Calculated properties

NpVF6 (space group Fm-3m, no. 225) was studied in r²SCAN+U, where its conventional cell volume (32 atoms) equals 608.0 Å³.
CaZrN2 (space group Imma, no. 74) was studied in HSE06 hybrid DFT, where its conventional cell volume equals 416.1 Å³ and its number of formula units Z equals 8.
Ti2CdSi (space group Pmmm, no. 47) was studied in DFT (PBEsol), where its conventional cell volume (4 atoms) equals 63.88 Å³ and its volume per atom equals 15.97 Å³.
η-carbide Mo6Fe6C was studied in r2SCAN meta-GGA, where its conventional cell volume equals 1342 Å³ and its number of formula units Z equals 8.
KAs2F7 (space group P21/c, no. 14) was studied in r²SCAN+rVV10, where its conventional cell volume (40 atoms) equals 615.2 Å³.
CsInRu(CN)6 (space group F-43m, no. 216) was studied in r2SCAN meta-GGA, where its conventional cell volume equals 1238 Å³, its number of formula units Z equals 4 and its volume per atom equals 20.64 Å³.
AgZnGaSe3 (space group Cm) was studied in r²SCAN+D3(BJ), where its conventional cell volume equals 285.2 Å³, its number of formula units Z equals 2 and its volume per atom equals 23.76 Å³.
BaLaBi (space group I4/mmm, no. 139) was studied in r²SCAN+rVV10, where its conventional cell volume equals 474.4 Å³ and its number of formula units Z equals 4.
rutile NiF2 (space group P42/mnm, no. 136) was studied in r²SCAN+U, where its conventional cell volume (6 atoms) equals 66.78 Å³ and its volume per atom equals 11.13 Å³.
LaTiO2Se (space group P4/mmm, no. 123) was studied in AM05, where its conventional cell volume (Z = 1) equals 79.89 Å³.
MnWP2 (space group P63/mmc, no. 194) was studied in DFT (PBEsol), where its conventional cell volume equals 105.4 Å³, its number of atoms in the cell equals 8 and its volume per atom equals 13.18 Å³.
D03 Fe3Ge was studied in optB88-vdW, where its conventional cell volume (Z = 4) equals 186.7 Å³ and its volume per atom equals 11.67 Å³.
NaSnP (space group P63mc, no. 186) was studied in r²SCAN+rVV10, where its conventional cell volume equals 150.9 Å³ and its number of atoms in the cell equals 6.
NbMoSn2 (space group P2/c, no. 13) was studied in r2SCAN meta-GGA, where its conventional cell volume equals 2041 Å³, its number of atoms in the cell equals 80 and its volume per atom equals 25.51 Å³.
Within DFT (PBEsol), Ag2Co5 (space group I4/mmm, no. 139) is found to have a conventional cell volume of 171.8 Å³ and a number of formula units Z of 2.
La2OSe2 (space group P21/c, no. 14) was studied in r2SCAN meta-GGA, where its conventional cell volume (20 atoms) equals 530.0 Å³.
Within r²SCAN+D3(BJ), Al2NAs (space group P3m1, no. 156) is found to have a conventional cell volume of 172.4 Å³, a number of formula units Z of 3 and a volume per atom of 14.36 Å³.
Fe7Ga (space group I4/mmm, no. 139) was studied in r2SCAN meta-GGA, where its conventional cell volume equals 190.1 Å³ and its number of atoms in the cell equals 16.
Within r2SCAN meta-GGA, MgPd5 (space group Cmmm, no. 65) is found to have a conventional cell volume (12 atoms) of 180.6 Å³.
wurtzite BP was studied in DFT-LDA, where its conventional cell volume equals 45.11 Å³ and its number of formula units Z equals 2.
Rh5InAl4 (space group P4/mmm, no. 123) was studied in r2SCAN meta-GGA, where its conventional cell volume equals 138.7 Å³ and its number of formula units Z equals 1.
Sn5SiGe6 (space group P31m, no. 157) was studied in DFT (PBEsol), where its conventional cell volume (12 atoms) equals 325.6 Å³ and its volume per atom equals 27.14 Å³.
Within r²SCAN+rVV10, elpasolite Cs2LiLaBr6 (space group Fm-3m, no. 225) is found to have a conventional cell volume (Z = 4) of 1402 Å³.
Within PET-OMat-S (machine-learned potential), ZrMn4Al8 (space group I4/mmm, no. 139) is found to have a conventional cell volume (26 atoms) of 370.4 Å³ and a volume per atom of 14.25 Å³.